Calculated properties

compound & functional & work of separation [J/m²] & shortest distance across [Å] & interface dipole [eV] \\
\hline
Ca$_{3}$WO$_{6}$(010) [P2$_{1}$/c]/ZnSe(110) [F-43m] & r²SCAN+rVV10 & 1.12 & 1.92 & -1.20 \\